Q: What does r2SCAN meta-GGA give for AgZn4Ga3 (C2/m, No. 12)?
A: The imaginary part of the dielectric constant due to interband transitions at 3 eV is 11 and the imaginary part of the dielectric constant due to interband transitions at 5 eV is 2.4.

Q: What does r²SCAN with HSE06 band edges give for a vacant O site in K3VO3S (P21/m, No. 11) (site 4f at 0.05 0.52 0.24)?
A: The (+1/0) level relative to the valence band maximum is 2.31 eV and the donor ionization energy (+1/0) is 2.03 eV.

Q: What does r2SCAN meta-GGA give for CoNi (C2/m)?
A: The V_zz at the Co nucleus is 1.02 ×10²¹ V/m², the quadrupole asymmetry parameter for cobalt is 0.45, the magnitude of the Co quadrupole coupling constant is 10.4 MHz, the maximum cobalt nuclear quadrupole resonance (NQR) frequency is 2.18 MHz, the V_zz at the Ni nucleus is 0.46 ×10²¹ V/m² and the quadrupole asymmetry parameter for nickel is 1.

Task: estimate the r²SCAN+SOC result for Sr3Ga2P4 (Pnnm, No. 58) (remark: The undoped crystal's own electrons and holes change the coefficient by 10 μV/K or more up to 10¹⁹ per cm³ at 900 K, and the second set's often at heavier doping and lower temperature too. Those values hang on the gap, and on giving electrons and holes the same relaxation time. r2SCAN usually makes a gap too narrow. HSE06 gives these bands a gap of 1.20 eV).
Answer: S (undoped, τ ∝ 1/DOS, 600 K) -164 uV/K and S (undoped, τ ∝ 1/DOS, 900 K) -188 uV/K